1. Be3H4ClF (space group P1): hybrid DFT (HSE06) formation energy ΔE_cp relative to the most competing phases 30 meV per atom
2. AlCl2F (space group Immm): optB86b-vdW formation energy ΔE_cp relative to the most competing phases 23 meV per atom
3. La2VReO6 (space group P2_1/c): DFT (r2SCAN) formation energy ΔE_cp relative to the most competing phases 169 meV per atom
4. PdTeS (space group P2_1): r²SCAN+rVV10 formation energy ΔE_cp relative to the most competing phases 52 meV per atom
5. LiTaH4 (space group I4_1/amd): DFT (r2SCAN) formation energy ΔE_cp relative to the most competing phases -13 meV per atom, Fermi-level density of states 0.14 per eV per atom
6. KH4Cl5 (space group I41md): r²SCAN+rVV10 formation energy ΔE_cp relative to the most competing phases 36 meV per atom
7. AlVO4 (space group Cmcm): r²SCAN+rVV10 formation energy ΔE_cp relative to the most competing phases 10 meV per atom
8. KTi2CO2 (space group P-3m1): DFT (r2SCAN) formation energy ΔE_cp relative to the most competing phases 48 meV per atom, Fermi-level density of states 0.22 per eV per atom
9. V5F12 (space group C2/m): r²SCAN+U formation energy ΔE_cp relative to the most competing phases 25 meV per atom
10. VO(AsO4) (space group P1): r²SCAN+U formation energy ΔE_cp relative to the most competing phases 6 meV per atom
11. KSbSeS (space group P1): r²SCAN+rVV10 formation energy ΔE_cp relative to the most competing phases 11 meV per atom
12. NaSr2ScSe4 (space group Cmmm): DFT (r2SCAN) formation energy ΔE_cp relative to the most competing phases 65 meV per atom
13. PbTh3O7 (space group P2_1/m): DFT (r2SCAN) formation energy ΔE_cp relative to the most competing phases 61 meV per atom
14. TeCl3F3 (space group R3m): r²SCAN+D4 formation energy ΔE_cp relative to the most competing phases 18 meV per atom
15. Li2Ag5In (space group I4/mmm): DFT (r2SCAN) formation energy ΔE_cp relative to the most competing phases 12 meV per atom, Fermi-level density of states 0.24 per eV per atom
16. Pa14Ni8Cu42Al (space group P-6): DFT (r2SCAN) formation energy ΔE_cp relative to the most competing phases 13 meV per atom, cohesive energy 4.65 eV/atom, Fermi-level density of states 0.61 per eV per atom
17. AlSiSe (space group R-3m): r²SCAN+rVV10 formation energy ΔE_cp relative to the most competing phases -18 meV per atom
18. RuPSe (space group P2_1/c): DFT (r2SCAN) formation energy ΔE_cp relative to the most competing phases -88 meV per atom
19. TmWIr6 (space group P4/mmm): DFT (r2SCAN) formation energy ΔE_cp relative to the most competing phases 5 meV per atom, Fermi-level density of states 0.47 per eV per atom
20. H3Cl3O2 (space group Cm): rev-vdW-DF2 formation energy ΔE_cp relative to the most competing phases 97 meV per atom
21. ZrCu4In (space group F-43m): DFT (r2SCAN) formation energy ΔE_cp relative to the most competing phases 27 meV per atom, Fermi-level density of states 0.53 per eV per atom
22. Ba3Gd2Th5As10 (space group R-3m): r²SCAN+rVV10 formation energy ΔE_cp relative to the most competing phases 10 meV per atom, cohesive energy 5.50 eV/atom, Fermi-level density of states 0.21 per eV per atom
23. CuFeVO5 (space group C2/c): r²SCAN+U formation energy ΔE_cp relative to the most competing phases 29 meV per atom
24. Mg2CdB2 (space group R-3m): DFT (r2SCAN) formation energy ΔE_cp relative to the most competing phases 21 meV per atom
25. BiSeCl (space group Pnma): r²SCAN+rVV10 formation energy ΔE_cp relative to the most competing phases 30 meV per atom
26. CaGa2Se4 (space group I-4): rev-vdW-DF2 formation energy ΔE_cp relative to the most competing phases 53 meV per atom
27. TcF7 (space group Aea2): r²SCAN+rVV10 formation energy ΔE_cp relative to the most competing phases 7 meV per atom
28. K4Ca3(CO3)5 (space group P-62m): DFT (r2SCAN) formation energy ΔE_cp relative to the most competing phases 31 meV per atom
29. ThZrCo2Ge4 (space group Immm): DFT (r2SCAN) formation energy ΔE_cp relative to the most competing phases -27 meV per atom, Fermi-level density of states 0.42 per eV per atom
30. LiSrP (space group P6_3/mmc): DFT-PBE formation energy ΔE_cp relative to the most competing phases -60 meV per atom
31. CuCr3O6 (space group R3): r²SCAN+U formation energy ΔE_cp relative to the most competing phases 4 meV per atom
32. LiCu3S8 (space group C2/m): DFT (r2SCAN) formation energy ΔE_cp relative to the most competing phases 23 meV per atom, cohesive energy 3.39 eV/atom